Co₂Cr (Cmcm, orthorhombic); HSE06; unit cell volume: 121.0 Å³; number of atoms in the cell: 12
Zr4InGa (I422); PBEsol; volume of the unit cell: 252.0 Å³; number of formula units Z: 2
SnAuLa (Pnma, orthorhombic); r2SCAN; cell volume (12 atoms): 310.3 Å³
BSe (P-3m1, trigonal); HSE06+D3; unit cell volume (4 atoms): 62.36 Å³
Fe₄TiZr (F-43m, cubic); AM05 (remark: doubtful); unit cell volume: 312.6 Å³; number of atoms in the cell: 24
AlGaBSb₃ (Cm, monoclinic); HSE06; unit cell volume (Z = 2): 303.4 Å³; volume per atom: 25.28 Å³
VSbO4 (I41md); r2SCAN; unit-cell volume (24 atoms): 264.0 Å³
GaU (P-6m2, hexagonal); LDA; unit-cell volume (Z = 1): 35.30 Å³
RbGeF₂Cl (P2₁/m, monoclinic); PET-MAD-S 1.6 (machine-learned potential); volume of the conventional unit cell (Z = 2): 241.4 Å³
Al₆FeCr₄ (Immm, orthorhombic); MACE-MPA-0 (machine-learned potential) (remark: not the ground state); cell volume V: 310.4 Å³; number of atoms in the cell: 22; volume per atom: 14.11 Å³
SmOs2Si2 (I4/mmm); r2SCAN; unit cell volume (Z = 2): 170.6 Å³
LiNbO3-type MgTiO3 (R3c); r2SCAN; volume of the unit cell (hexagonal axes): 305.4 Å³; number of atoms in the cell: 30; volume per atom: 10.18 Å³